First-principles data

crystal & symmetry & theory & result \\
\hline
Na5BiO5 & C2/m & MACE-MPA-0 (machine-learned potential) & unit cell volume (Z = 2) 321.2 Å³ \\
BSeS & P$\bar{1}$ & PET-MAD-S 1.6+D3(BJ) (machine-learned potential) & unit cell volume (6 atoms) 141.4 Å³ \\
C6H8Li2O4 & P-1 & r2SCAN+rVV10 & unit cell volume 693.6 Å³; number of formula units Z 4 \\
NiPdAg & P4/nmm & DFT-r2SCAN & unit cell volume 85.50 Å³; number of formula units Z 2 \\
CuZnAl & P2$_1$/m & DFT-r2SCAN & unit cell volume (Z = 2) 80.46 Å³ \\
TiO$_2$ & P6$_3$/mmc & SevenNet-l3i5+D3(BJ) (machine-learned potential) & unit cell volume 295.3 Å³; number of formula units Z 4 \\
Pb$_3$SnS$_4$ & C2/m & r2SCAN+rVV10 & unit cell volume (16 atoms) 411.4 Å³; volume per atom 25.71 Å³ \\
Fe$_2$Co$_5$ & R$\bar{3}$m & SevenNet-0 (machine-learned potential) & unit cell volume (hexagonal axes) 217.3 Å³; number of formula units Z 3 \\
SrYAgSTe$_2$ & Cmcm & DFT-r2SCAN & unit cell volume 673.4 Å³; number of formula units Z 4; volume per atom 28.06 Å³ \\
MnZrGeN3 & Pc & DFT-r2SCAN & unit cell volume 866.9 Å³; number of formula units Z 12 \\
Zr$_2$NbIr$_9$ & P4/mmm & DFT-r2SCAN & unit cell volume 183.0 Å³; number of formula units Z 1 \\
Lu$_3$AsS$_2$ & P$\bar{3}$m1 & rev-vdW-DF2 & unit cell volume (Z = 1) 121.5 Å³ \\
InAl$_2$As$_3$ & P3m1 & PET-MAD-S 1.6 (machine-learned potential) & unit cell volume 148.1 Å³; number of atoms in the cell 6; volume per atom 24.68 Å³ \\
CsCrCl$_3$ & C2/c & r2SCAN+U+rVV10 & unit cell volume (20 atoms) 547.4 Å³; volume per atom 27.37 Å³ \\
Sc$_4$GeS$_3$ & Pmmm & DFT-r2SCAN & unit cell volume (8 atoms) 148.7 Å³ \\
LaInS$_2$ & R$\bar{3}$m & DFT-r2SCAN & unit cell volume (hexagonal axes, 12 atoms) 348.2 Å³ \\
NaRh2AgBi2 & P-3m1 & r2SCAN+rVV10 & unit cell volume 128.5 Å³; number of atoms in the cell 6 \\
K$_7$As$_3$ & P6$_3$/mmc & DFT-HSE06 & unit cell volume 708.0 Å³; number of formula units Z 2 \\
ordered Sr$_{0.5}$Ca$_{0.5}$AuZn & C2/m & DFT-r2SCAN & unit cell volume (12 atoms) 280.3 Å³ \\
kagome-staircase Ni$_3$V$_2$O$_8$ & - & rev-vdW-DF2 & unit cell volume (Z = 4) 548.1 Å³ \\
HoNiGe$_3$ & Cmmm & DFT-PBE & unit cell volume 361.6 Å³; number of formula units Z 4; volume per atom 18.08 Å³ \\
SnSi$_2$Ge$_3$ & I$\bar{4}$m2 & GFN1-xTB (tight binding) & unit cell volume 294.4 Å³; number of atoms in the cell 12; volume per atom 24.54 Å³ \\
BeNi$_7$Al$_{16}$O$_{32}$ & Cm & r2SCAN+U & unit cell volume 1040 Å³; number of formula units Z 2; volume per atom 9.290 Å³ \\
Li$_2$ZnSiS$_4$ & Pmn2$_1$ & r2SCAN+rVV10 & unit cell volume (16 atoms) 304.6 Å³ \\
NbVCl6 & P2/m & r2SCAN+U+rVV10 & unit cell volume 375.2 Å³; number of formula units Z 2 \\
ScAlAs2S8 & P-4 & DFT-r2SCAN & unit cell volume 308.4 Å³; number of atoms in the cell 12 \\
ScAuIn5 & P4/mmm & PET-OMAD-S (machine-learned potential) & unit cell volume 159.8 Å³; number of atoms in the cell 7 \\
hexagonal CdTe & - & PET-OMat-S (machine-learned potential) & unit cell volume 145.5 Å³; number of atoms in the cell 4; volume per atom 36.37 Å³ \\
In$_2$BiSbS$_2$ & Cm & r2SCAN+D3(BJ) & unit cell volume (Z = 2) 358.1 Å³ \\
Pd7Zn & Fm-3m & DFT-r2SCAN & unit cell volume (32 atoms) 470.4 Å³ \\
Sc$_2$TiRh$_3$ & P4/mmm & DFT (LDA) & unit cell volume (Z = 1) 91.23 Å³ \\
NbC & P63/mmc & DFT-PBE & unit cell volume 44.95 Å³; number of atoms in the cell 4 \\